Task: estimate the r2SCAN result for cubic double perovskite WMgBa2O6.
Answer: self-trapped electron level depth 1.27 eV, energy gain on self-trapping of an excess electron 0.35 eV and self-trapping energy EST of an electron polaron on a metal or metalloid atom 0.35 eV

Q: What does r2SCAN give for HgZn3S2Se2 (Cmm2)?
A: The effective mass of electrons is 0.12 m_0.

Q: What does r2SCAN + spin-orbit coupling give for electrons as charge carriers in mixed-valence perovskite AuCsCl3 (remark: The undoped crystal's own electrons and holes change the coefficient by 10 μV/K or more up to 10¹⁸ per cm³ at 600 K and up to 10¹⁹ at 900 K, and the second set's often at heavier doping and lower temperature too. Those values hang on the gap, and on giving electrons and holes the same relaxation time. r2SCAN usually makes a gap too narrow. HSE06 gives these bands a gap of 0.94 eV)?
A: The thermopower at 900 K for a doping level of 1e+18 cm⁻³ is -70 uV/K, the thermopower at 900 K for a doping level of 1e+19 cm⁻³ is -252 uV/K, the thermopower at 900 K for a doping level of 1e+20 cm⁻³ is -223 uV/K and the thermopower at 900 K for a doping level of 1e+21 cm⁻³ is -59 uV/K.

Q: What does PET-OMat-S (machine-learned potential) give for a sheet of ZrS2?
A: The mean 2D Young's modulus is 69.37 N/m.